First-principles data

Sr3BiAs (Pmmn) | r²SCAN+rVV10 | shear modulus 21.5 GPa | Young's modulus 53.5 GPa | Poisson ratio 0.24 | density 5.06 g/cm³ | hydrostatic bulk modulus 34.3 GPa | universal anisotropy index 0.31
EuBr₃ (Cmcm, orthorhombic) | r²SCAN+rVV10 | shear modulus 12 GPa | Young's modulus 31 GPa
Sr3Au4 (Immm) | r²SCAN | shear modulus 18.9 GPa | Young's modulus 50.1 GPa | Poisson ratio 0.33 | density 8.88 g/cm³ | hydrostatic bulk modulus 47.2 GPa | universal anisotropy index 0.51
V₂O₃ (Iba2, orthorhombic) | r²SCAN+U | shear modulus 86.6 GPa | Young's modulus 229 GPa | Poisson ratio 0.32 | density 4.78 g/cm³ | hydrostatic bulk modulus 213 GPa | universal anisotropy index 0.05; vs measured: V2O3 (karelianite, R-3c): density = 5.016 g/cm³ (X-ray), bulk modulus = 171 GPa (isothermal, pressure derivative assumed 4, high-pressure XRD); V2O3 (α-Al2O3 type (trigonal), R-3c): shear modulus = 80.18 GPa (single crystal, 273 K, Hill average, ultrasonic pulse), Poisson's ratio = 0.294 (single crystal, 298 K, Hill average, ultrasonic pulse)
Au₄O₅Te (I-4m2, tetragonal) | r²SCAN | shear modulus 39 GPa | Young's modulus 102 GPa
Hf3SiO8 (P-43m) | r²SCAN+rVV10 | shear modulus 103 GPa | Young's modulus 272 GPa
Na₂TeO₂F₄ (P4₂/mnm, tetragonal) | r²SCAN+rVV10 | shear modulus 18 GPa | Young's modulus 48 GPa
Re₂WC (P3m1, trigonal) | r²SCAN | shear modulus 168 GPa | Young's modulus 439 GPa
NbScC₂ (R-3m, rhombohedral) | r²SCAN | shear modulus 175 GPa | Young's modulus 421 GPa | Poisson ratio 0.20 | density 5.71 g/cm³ | hydrostatic bulk modulus 234 GPa | universal anisotropy index 0.03
Ga₂RhFe (P4/mmm, tetragonal) | r²SCAN | shear modulus 72.0 GPa | Young's modulus 188 GPa | Poisson ratio 0.30 | density 9.37 g/cm³ | hydrostatic bulk modulus 158 GPa | universal anisotropy index 0.27
Ga₄ZnPd₃Ca₂ (P-4m2, tetragonal) | r²SCAN | shear modulus 17.2 GPa | Young's modulus 48.4 GPa | Poisson ratio 0.41 | density 6.53 g/cm³ | hydrostatic bulk modulus 84.9 GPa | universal anisotropy index 1.0
Zn₂AuNi₃ (P4/mmm, tetragonal) | r²SCAN | shear modulus 48.7 GPa | Young's modulus 134 GPa | Poisson ratio 0.37 | density 11.3 g/cm³ | hydrostatic bulk modulus 176 GPa | universal anisotropy index 8.7